DFT results

We ran r²SCAN+rVV10 on tetragonal Ba2HI2Cl in P-4m2 and found that its cell volume is 196.0 Å³, its number of formula units Z is 1 and its volume per atom is 32.67 Å³. We ran DFT-r2SCAN on monoclinic AlInZnY2 in P2_1/m and found that its unit cell volume is 235.4 Å³ and its number of atoms in the cell is 10. We ran DFT-PBEsol on orthorhombic PbNa2Br4 in Cmmm and found that its conventional cell volume is 434.0 Å³ and its number of atoms in the cell is 14. When tetragonal CaRbBr2F in P4/mmm is calculated with r²SCAN+rVV10, the conventional cell volume (5 atoms) is 144.1 Å³. When trigonal In3PAsSb in P3m1 is calculated with HISS, the volume of the conventional unit cell (Z = 2) is 347.0 Å³. When tetragonal CuSrSF in P4/nmm is calculated with DFT-r2SCAN, the unit cell volume (Z = 2) is 134.2 Å³. When rhombohedral Zr4CN3 in R-3m is calculated with DFT-r2SCAN, the conventional cell volume (hexagonal axes) is 295.9 Å³, the number of atoms in the cell is 24 and the volume per atom is 12.33 Å³. When Mo2Mn3Fe in R-3m is calculated with DFT-PBEsol, the volume of the conventional unit cell (hexagonal axes, Z = 3) is 214.0 Å³. When rhombohedral CuPdSi4 in R-3m is calculated with r²SCAN+rVV10, the cell volume V (hexagonal axes, 18 atoms) is 274.1 Å³. We ran DFT-PBEsol on monoclinic In2Cu2TeS3 in C2 and found that its cell volume (16 atoms) is 363.7 Å³ and its volume per atom is 22.73 Å³. When trigonal Pb2AlYMg in P3m1 is calculated with DFT-HSE06, the unit-cell volume (5 atoms) is 135.8 Å³. We ran rVV10 on orthorhombic InScS3 in Cmc2_1 and found that its unit cell volume (Z = 4) is 476.7 Å³. We ran DFT-PBE on tetragonal BaAg4N2 in I4_1/amd and found that its unit cell volume (28 atoms) is 551.7 Å³ and its volume per atom is 19.70 Å³. When trigonal PtCoCaO6 in P312 is calculated with DFT-PBEsol, the cell volume V (Z = 1) is 107.4 Å³. We ran DFT-PBEsol on tetragonal Co2Pt5Ni in I4/mmm and found that its unit cell volume (16 atoms) is 216.7 Å³. We ran MEAM (force field) on cubic TiC and found that its conventional cell volume is 86.35 Å³, its number of atoms in the cell is 8 and its volume per atom is 10.79 Å³. We ran SevenNet-l3i5 (machine-learned potential) on cubic TaTlF6 in Fm-3m and found that its unit cell volume is 841.7 Å³ and its number of atoms in the cell is 32. When LiCaB9 in C2/m is calculated with DFT-r2SCAN, the unit cell volume (44 atoms) is 430.8 Å³. We ran PET-OMat-S (machine-learned potential) on orthorhombic ZnCs2Si in Cmcm and found that its volume of the conventional unit cell is 631.0 Å³ and its number of formula units Z is 4. When tetragonal ScMgKN2 in P-4m2 is calculated with DFT-r2SCAN, the unit cell volume (Z = 1) is 95.79 Å³. When monoclinic ZnPbSeTe in P2/m is calculated with PET-MAD-S 1.6 (machine-learned potential), the unit cell volume (8 atoms) is 210.8 Å³. When triclinic Sb2SiS6 in P-1 is calculated with r²SCAN+rVV10, the unit cell volume is 460.4 Å³, the number of formula units Z is 2 and the volume per atom is 25.58 Å³. We ran DFT-r2SCAN on BeCO3 in P4122 and found that its conventional cell volume (Z = 4) is 202.2 Å³. We ran r²SCAN+rVV10 on trigonal SnLi2F6 in P-31m and found that its unit cell volume (Z = 1) is 94.05 Å³ and its volume per atom is 10.45 Å³.